* ordered Sr₀.₅Ca₀.₅SnO₃ (space group Pmc2₁): r²SCAN largest thickness-shear coupling k² 0.3 %, maximum clamped-film piezoelectric constant e31,f 0.21 C m⁻², highest piezoelectric harvester figure of merit 0.32 GPa
* CuCl (110) [F-43m]/CuGaS₂ (101) [I-42d] junction, coincidence cell 2: r²SCAN+rVV10 work of separation W_sep 0.433 J/m^2, shortest distance across the interface 2.16 Å, interface dipole -0.186 eV